First-principles data

Q: What does a hydrogen-like model (on r²SCAN+rVV10's band mass) give for magnesium at an interstitial site in cubic GaIn3Sb4 [P-43m, No. 215] (remark: a hydrogen-like estimate)?
A: The donor ionization energy ΔED from the conduction band edge is 0.00 eV and the trap depth of the deepest defect level, relative to the nearest band edge is 0.01 eV.

Q: What does r²SCAN, against HSE06's band edges give for nickel at an interstitial site in rhombohedral SnLa3O6 [R-3, No. 148]?
A: The donor ionization energy ΔED from the conduction band edge is 1.69 eV, the defect acceptor level above the valence band edge is 2.10 eV and the trap depth of the deepest defect level, relative to the nearest band edge is 1.61 eV.

Task: estimate the r²SCAN, against HSE06's band edges result for substitutional fluorine on the oxygen site in monoclinic AlGaB2O6 [C2/c, No. 15].
Answer: donor ionization energy ΔED from the conduction band edge 1.89 eV, F defect level depth (deepest level) 1.89 eV and defect acceptor level above the valence band edge 4.23 eV

Q: What does r²SCAN+rVV10, against HSE06's band edges give for hydrogen at an interstitial site in rhombohedral B2CS [R3m, No. 160]?
A: The donor ionization energy ΔED from the conduction band edge is 1.32 eV, the defect acceptor level above the valence band edge is 1.05 eV, the trap depth of the deepest defect level, relative to the nearest band edge is 1.05 eV and the defect formation energy of interstitial hydrogen in the +1 charge state for EF at the top of the valence band is 0.56 eV.

Task: estimate the r²SCAN, against HSE06's band edges result for substitutional phosphorus on the nitrogen site in sinoite (Si2ON2).
Answer: donor ionization energy ΔED from the conduction band edge 5.69 eV, defect acceptor level above the valence band edge 5.79 eV and trap depth of the deepest defect level, relative to the nearest band edge 0.92 eV

Q: What does r²SCAN, against HSE06's band edges give for silver at an interstitial site in monoclinic Al2CaO4 [P21/m, No. 11]?
A: The donor ionization energy ΔED from the conduction band edge is 1.50 eV, the defect acceptor level above the valence band edge is 5.82 eV and the trap depth of the deepest defect level, relative to the nearest band edge is 1.50 eV.